DFT results

formula & symmetry & method & result \\
\hline
Sr2AuSn3 & Fmmm, orthorhombic & DFT (r2SCAN) & shortest Au–Sn bond length 2.65 Å; shortest Sr–Sn bond length 3.60 Å \\
Cu3Ti4O12 & Im-3 & DFT (r2SCAN) & Cu 3d electron count per atom (filled states) 9.1; centroid of the occupied Cu 3d PDOS (EF = 0) -3.27 eV; Ti 3d electron count per atom (filled states) 1.9; centroid of the occupied Ti 3d PDOS (EF = 0) -4.24 eV; O 2p electron count per atom (filled states) 4.9; centroid of the occupied O 2p PDOS (EF = 0) -3.65 eV \\